Simulation summary

| compound | symmetry | method | remark | result |
|---|---|---|---|---|
| NaFePdF6 | P312 | r²SCAN+U | - | volume of the conventional unit cell (9 atoms) 121.5 Å³ |
| Ga3NPSb | P3m1 | PET-MAD-S 1.6 (machine-learned potential) | - | cell volume V (Z = 1) 117.8 Å³ |
| SnGeSi6 | Cm | GFN1-xTB (tight binding) | - | unit-cell volume 371.4 Å³; number of formula units Z 2 |
| ReFeP | Pnma | r²SCAN+rVV10 | - | unit cell volume 138.5 Å³; number of atoms in the cell 12 |
| VCu7 | Fm-3m | MACE-MPA-0 (machine-learned potential) | - | cell volume 401.7 Å³; number of atoms in the cell 32 |
| chalcopyrite MgSnAs2 | I-42d | GGA-PBEsol | - | unit cell volume 440.4 Å³; number of atoms in the cell 16 |
| Rb2LiTcO4 | I-4 | r²SCAN+D3(BJ) | - | unit-cell volume 261.4 Å³; number of atoms in the cell 16 |
| KGe3SbO9 | P-6c2 | r²SCAN | - | conventional cell volume 423.6 Å³; number of formula units Z 2; volume per atom 15.13 Å³ |
| monoclinic KClO3 | P21/m | RPBE | - | cell volume V 212.7 Å³; number of formula units Z 2; volume per atom 21.27 Å³ |
| zincblende CuCl | F-43m | r²SCAN | - | unit cell volume (Z = 4) 153.7 Å³ |
| Zr36GaGe17N18 | P-6m2 | r²SCAN | - | unit-cell volume 1143 Å³; number of atoms in the cell 72; volume per atom 15.87 Å³ |
| NiBeB | Pnma | r²SCAN | - | unit cell volume 92.64 Å³; number of formula units Z 4 |
| ErTl3 | Pm-3m | GGA-PBEsol | not the ground state | unit-cell volume (Z = 1) 103.6 Å³ |
| Y2AsTe | P63/mmc | r²SCAN+rVV10 | - | unit cell volume 213.8 Å³; number of atoms in the cell 8 |
| B2 ScPt | Pm-3m | r²SCAN | - | unit cell volume (Z = 1) 35.54 Å³ |
| TaNb6MoC4 | P3m1 | r²SCAN | - | cell volume V (Z = 1) 166.4 Å³ |
| NaFeBi2O6 | R3 | HSE | - | unit cell volume (hexagonal axes, Z = 3) 403.8 Å³ |
| MgCdSTe | P3m1 | r²SCAN | - | volume of the conventional unit cell 116.4 Å³; number of atoms in the cell 4; volume per atom 29.10 Å³ |
| Y4BeBr5 | C2/m | r²SCAN | - | volume of the unit cell 571.6 Å³; number of formula units Z 2; volume per atom 28.58 Å³ |
| AgAu2In3O6 | C2/m | r²SCAN+rVV10 | - | cell volume (Z = 2) 349.4 Å³ |
| YSc3In2N6 | C2/m | MACE-MPA-0 (machine-learned potential) | - | conventional cell volume 301.2 Å³; number of formula units Z 2; volume per atom 12.55 Å³ |
| U2Ir | C2/m | r²SCAN | - | conventional cell volume 118.3 Å³; number of formula units Z 2 |
| TiAu9 | C2/m | r²SCAN | - | unit-cell volume (20 atoms) 346.0 Å³ |
| MgGeP2 | I-42d | HSE | - | cell volume V (16 atoms) 351.2 Å³ |